Calculated properties

At the HSE06 level, a missing oxygen atom in PbSb2O6-type CaSb$_2$O$_6$ (remark: further charges may be stable) shows an E(0/2+) - E$_{VBM}$ of 2.55 eV, an E$_{CBM}$ - E(0/2+) of 2.24 eV, an E(1-/0) - E$_{VBM}$ of 4.52 eV and an E$_{CBM}$ - E(1-/0) of 0.27 eV. According to HSE06, nitrogen at the oxygen position in Ca$_2$Ta$_2$O$_7$ (space group #12) (Wyck. 2c, x/a = 0, y/b = 0, z/c = 0.5) (remark: further charges may be stable) has an E(2+/3+) - E$_{VBM}$ of 0.01 eV, an E$_{CBM}$ - E(2+/3+) of 6.24 eV, an E(0/2+) - E$_{VBM}$ of 1.84 eV, an E$_{CBM}$ - E(0/2+) of 4.41 eV, an E(1-/0) - E$_{VBM}$ of 2.31 eV and an E$_{CBM}$ - E(1-/0) of 3.94 eV. According to r2SCAN with HSE06 band edges, a cesium self-interstitial in CsTaB$_2$O$_6$ (space group #31) (remark: further charges may be stable) has an E(0/1+) - E$_{VBM}$ of 4.48 eV and an E$_{CBM}$ - E(0/1+) of 0.45 eV. At the HSE06 level, a pair made of magnesium at the indium position and molybdenum at the indium position in bixbyite In$_2$O$_3$ (space group #206) (remark: at or just beyond a band edge in HSE06) shows an E(0/1+) - E$_{VBM}$ of 2.76 eV and an E$_{CBM}$ - E(0/1+) of -0.16 eV.